First-principles data

According to r²SCAN+rVV10, Tl₃Ac₂NpSe₆ (space group C2/m, monoclinic) has a volume of 32.6 Å³/atom.

At the r²SCAN with HSE06 band edges level, N incorporated on the S sublattice (N(S)) in LaInS₃ (space group Pnma, orthorhombic) (4c position, (x, y, z) = (0.48, 0.25, 0.12)) shows a (+/−) thermodynamic transition level above the valence band edge of 0.82 eV and a (+/−) thermodynamic transition level below the conduction band edge of 0.97 eV.